First-principles data

Ca<sub>2</sub>LaCu<sub>2</sub>GaO<sub>7</sub> (P1) was studied in r2SCAN+U, where its magnetic moment equals 0.00 μB/formula unit.
NpPt<sub>2</sub>Ge<sub>2</sub> (I4/mmm) was studied in LDA+SOC (remark: not the ground state), where its magnetic moment equals 3.32 μB/formula unit.
Within optPBE-vdW, Ti<sub>6</sub>Co<sub>4</sub>CuAg (I4/mmm) (remark: another spin order may be lower) is found to have a magnetic moment of 3.96 μB/formula unit.
TlIn<sub>3</sub>O<sub>4</sub>(OH)<sub>4</sub> (P-1) was studied in HSE06+D3, where its magnetic moment equals 0.00 μB/formula unit.
Within r2SCAN+U, FeAlGe<sub>2</sub>O<sub>7</sub> (P-1) is found to have a magnetic moment of 0.00 μB/formula unit.
Within r2SCAN+U+rVV10, RbAgMnCl<sub>4</sub> (P2<sub>1</sub>/m) is found to have a magnetic moment of 0.00 μB/formula unit.
Li<sub>4</sub>AgH<sub>3</sub> (P3m1) was studied in vdW-DF3-opt2, where its magnetic moment equals 0.00 μB/formula unit.
orthorhombic EuF<sub>3</sub> was studied in r2SCAN0, where its magnetic moment equals 6.0 μB/formula unit.
Within HSE06, Mg<sub>2</sub>ScSbO<sub>6</sub> (R3) is found to have a magnetic moment of 0.00 μB/formula unit.
Within r²SCAN, monoclinic PdSe<sub>2</sub> is found to have a magnetic moment of 0.00 μB/formula unit.
GdScS<sub>3</sub> (Pnma) was studied in B3LYP (remark: in its own antiferromagnetic order), where its magnetic moment equals 0.00 μB/formula unit.
Within r2SCAN+rVV10, Na<sub>2</sub>SnF<sub>6</sub> (I4/m) is found to have a magnetic moment of 0.00 μB/formula unit.